DFT results

Q: What does rev-vdW-DF2 give for WMoSe₂Te₂ (space group P3m1)?
A: The unit cell volume is 274.5 Å³, the number of formula units Z is 2 and the volume per atom is 22.87 Å³.